First-principles data

Within r2SCAN+U, monoclinic Sr4CrMoO8 (space group C2/m, no. 12) is found to have a √⟨u²⟩ per Cartesian component for Sr at 0 K of 0.039 angstrom, a √⟨u²⟩ per Cartesian component for Cr at 0 K of 0.035 angstrom, a √⟨u²⟩ per Cartesian component for Mo at 0 K of 0.030 angstrom and a √⟨u²⟩ per Cartesian component for O at 0 K of 0.059 angstrom.